First-principles data

Task: estimate the r2SCAN shifted to the HSE06 gap result for Tl2PbMgO6 (R3).
Answer: no(589 nm) 2.74 and refractive index along the c axis at 589 nm 2.55